Co2NiCu3Al6 (P1), Li substituting for Cu (site 2 of 3), 1 in 9 by GGA-PBEsol (remark: doubtful) → net spin moment of the cell 0.327 μB
Cs2Cd2OSe2 (C2/m), P substituting for Se, 1 in 8 by DFT-LDA → net spin moment of the cell 1 μB, largest spin moment on one atom 0.492 μB
Mn2GeBr6 (C2/m), Cu substituting for Mn, 1 in 8 by r2SCAN+rVV10 → net spin moment of the cell 36 μB, largest spin moment on one atom 4.605 μB
BiTaO₄ (P1̄, No. 2), Bi-site Cr (site 1 of 2), site fraction 1/4 by r2SCAN meta-GGA → net spin moment of the cell 3 μB
V₂WMoTe₈ (P3m1, No. 156), neutral missing Mo atom, 48 atoms per supercell by rVV10 (remark: doubtful: the cell isn't fully relaxed) → net spin moment of the cell 7.764 μB, largest spin moment on one atom 1.041 μB
FrK₂F₃ (P3̄m1, No. 164), Fr-site Ba, site fraction 1/9 by r2SCAN-L (remark: doubtful) → net spin moment of the cell 0.500 μB, largest spin moment on one atom 0.020 μB
LiSc2NbN4 (Fmm2), neutral Li vacancy, 32-atom cell by r2SCAN+D3(BJ)-ATM (remark: doubtful: the moment doesn't fit the electron count, so bands are partly filled on this k-mesh) → net spin moment of the cell 0.625 μB, largest spin moment on one atom 0.261 μB
Ba₃NiSb₂O₉ (P3̄m1, No. 164), neutral antisite Ni on the Sb sublattice, 30 atoms per supercell by r2SCAN+rVV10 → net spin moment of the cell 4.997 μB, largest spin moment on one atom 1.808 μB
cubic diamond (C), substitutional Ga, site fraction 1/54 by GGA-PBEsol (remark: doubtful) → net spin moment of the cell 0.407 μB, largest spin moment on one atom 0.071 μB
Fe3O4 (I41/amd), Li substituting for Fe (4-fold site), 1 in 12 by HISS → net spin moment of the cell 53 μB, largest spin moment on one atom 4.220 μB
Pb₂VO₂F₅ (P1̄, No. 2), Pb-site Ag (site 1 of 2), site fraction 1/8 by LDA+U → net spin moment of the cell 1 μB, largest spin moment on one atom 0.456 μB
Rb₃CrH₆ (Fm3̄m, No. 225), neutral missing Cr atom, 40 atoms per supercell by DFT-LDA → net spin moment of the cell 8 μB, largest spin moment on one atom 2.686 μB
Fr2PdSe2 (Immm), P substituting for Se, 1 in 14 by GGA-PBEsol → net spin moment of the cell 1 μB, largest spin moment on one atom 0.283 μB
orthorhombic perovskite BaTiO₃, Ti-site Ru, site fraction 1/6 by PBEsol+SOC → net spin moment of the cell 1.987 μB, largest spin moment on one atom 1.285 μB, largest orbital moment on one atom, in size 0.016 μB
Na₂H₄NiSe₂O₁₀ (P1̄, No. 2), Se-site Te, site fraction 1/4 by r2SCAN meta-GGA (remark: doubtful: the cell isn't fully relaxed) → net spin moment of the cell 4 μB, largest spin moment on one atom 1.709 μB
La₂WO₆ (P2₁/c, No. 14), O-site N (site 2 of 3), site fraction 1/24 by vdW-DF → net spin moment of the cell 1 μB, largest spin moment on one atom 0.822 μB
Ag₂CuAsO₄ (P1, No. 1), O-site Cl (site 3 of 4), site fraction 1/16 by r2SCAN meta-GGA (remark: doubtful) → net spin moment of the cell 1 μB, largest spin moment on one atom 0.622 μB
Rb₂CdSbH (P2₁/m, No. 11), Cd-site In, site fraction 1/6 by GGA-PBEsol (remark: doubtful: it relaxed to a cell whose proportions differ from the given one's by over 8%) → net spin moment of the cell 1 μB, largest spin moment on one atom 0.053 μB
PdSe₆Cl₂ (P2₁/c, No. 14), Se-site As (site 1 of 3), site fraction 1/24 by r2SCAN+rVV10 → net spin moment of the cell 1 μB, largest spin moment on one atom 0.401 μB
Ruddlesden-Popper Ba2SnO4 (I4/mmm), Re substituting for Sn, 1 in 5 by v2-sregTM → net spin moment of the cell 3.015 μB
delafossite CuAlO₂ (R3̄m, No. 166), O-site H, site fraction 1/14 by r2SCAN meta-GGA → net spin moment of the cell 1 μB, largest spin moment on one atom 0.185 μB
Ba2SH2 (P-3m1), As substituting for S, 1 in 6 by r2SCAN meta-GGA → net spin moment of the cell 1 μB
In₃Ga₄AlN₈ (R3m, No. 160), neutral missing Ga atom (site 2 of 4), 48 atoms per supercell by r2SCAN meta-GGA → net spin moment of the cell 3 μB, largest spin moment on one atom 0.615 μB
epsilon-VPO₅ (Cc, No. 9), P-site Ge, site fraction 1/4 by mTASK → net spin moment of the cell 1 μB, largest spin moment on one atom 0.347 μB
β-Si3N4 (P63/m), Nb substituting for Si, 16.7% Nb by AM05 (remark: doubtful) → net spin moment of the cell 0.250 μB
wurtzite ZnTe (P63mc), P substituting for Zn, 1 in 18 by r2SCAN+rVV10 → net spin moment of the cell 1 μB, largest spin moment on one atom 0.464 μB
BaO₆Cl₂ (Fdd2, No. 43), Cl-site S, site fraction 1/8 by r2SCAN meta-GGA → net spin moment of the cell 1 μB, largest spin moment on one atom 0.150 μB
Na2TlFeO4 (P2/m), neutral O vacancy (6-fold site), 32-atom cell by DFT-LDA → net spin moment of the cell 0.000 μB, largest spin moment on one atom 3.765 μB
ScCrS3 (R-3), neutral Sc-on-Cr antisite, 30-atom cell by r2SCAN meta-GGA → net spin moment of the cell 15 μB, largest spin moment on one atom 2.860 μB
Ba₄Bi₂O (P2₁/m, No. 11), neutral interstitial H, 28 atoms per supercell by r2SCAN+D3(BJ) (remark: doubtful) → net spin moment of the cell 0.500 μB, largest spin moment on one atom 0.110 μB
KTaO₃ (Pm3̄m, No. 221), Ta-site Zn, site fraction 1/8 by LMBJ → net spin moment of the cell 3 μB, largest spin moment on one atom 0.368 μB
chalcopyrite CuAlSe₂, Cu-site Ni, 10% Ni doping by DFT-LDA → net spin moment of the cell 1 μB, largest spin moment on one atom 0.797 μB